First-principles data

r2SCAN gives AgZn$_{6}$Al$_{17}$O$_{32}$ (space group P$\bar{4}$m2) a net magnetic moment of 0.00 μB per formula unit.